Simulation summary

RaSr2OsO6(O2) (P2/m) | r²SCAN | cell volume: 169.7 Å³ | number of atoms in the cell: 12
VWTi2C4 (C2/m) | r²SCAN | unit-cell volume: 158.1 Å³ | number of atoms in the cell: 16